First-principles data

We ran r²SCAN on Y3Pt12Ga (P4/mmm, #123) and found that its Y-4d N(EF) per eV per Y atom is 0.19, its Pt-5d N(EF) per eV per Pt atom is 0.75, its Ga-4s N(EF) per eV per Ga atom is 0.015 and its Ga-4p N(EF) per eV per Ga atom is 0.13.
When LiSmGe2 (Pnma, #62) is calculated with r²SCAN, the λ_dip (reflectance) is 690 nm and the dip reflectivity R_dip is 44 %.